Calculated properties

Co6Pt2FeNi (No. 38) was studied in r2SCAN, where its unit-cell volume equals 241.0 Å³ and its number of formula units Z equals 2.
Mo2SbS2 (No. 12) was studied in r2SCAN, where its unit-cell volume (20 atoms) equals 423.2 Å³.
Within PBEsol, Ti2Ta5 (No. 139) is found to have a unit-cell volume of 242.9 Å³ and a number of atoms in the cell of 14.
YLuTa2O8 (No. 3) was studied in PBEsol, where its unit-cell volume (Z = 1) equals 142.0 Å³ and its volume per atom equals 11.83 Å³.
ordered Ta0.5Nb0.5P (No. 44) was studied in PET-OMat-S (machine-learned potential), where its unit-cell volume equals 128.4 Å³ and its number of atoms in the cell equals 8.
Within r2SCAN, In3Ga2P2As3 (No. 160) is found to have a unit-cell volume (hexagonal axes, 30 atoms) of 753.4 Å³.
Within mBEEF, Li2AlH5 (No. 123) is found to have a unit-cell volume (Z = 1) of 81.50 Å³.
Ca2Ga2O5 (Fmmm) was studied in PBEsol, where its unit-cell volume (72 atoms) equals 874.2 Å³ and its volume per atom equals 12.14 Å³.
CoPt2Ni (No. 119) was studied in SevenNet-l3i5 (machine-learned potential), where its unit-cell volume equals 107.8 Å³, its number of atoms in the cell equals 8 and its volume per atom equals 13.48 Å³.
tetragonal potassium azide (No. 140) was studied in PBEsol, where its unit-cell volume equals 259.0 Å³, its number of atoms in the cell equals 16 and its volume per atom equals 16.19 Å³.
BaGa2Ge2 (No. 139) was studied in r2SCAN, where its unit-cell volume equals 236.2 Å³ and its number of atoms in the cell equals 10.
Ba3NiO4 (No. 47) was studied in r2SCAN+U, where its unit-cell volume (8 atoms) equals 141.6 Å³ and its volume per atom equals 17.70 Å³.
Within PBEsol, aluminum sulfide (Al2S3) (No. 109) is found to have a unit-cell volume of 471.1 Å³ and a number of atoms in the cell of 20.
Within LDA, Cs2SnCl2Br2 (No. 139) is found to have a unit-cell volume (Z = 2) of 499.3 Å³.
Sc2MgGa9 (No. 123) was studied in r2SCAN, where its unit-cell volume equals 205.7 Å³ and its number of formula units Z equals 1.
Within r2SCAN, NaAg2Sb (No. 63) is found to have a unit-cell volume (Z = 4) of 377.6 Å³.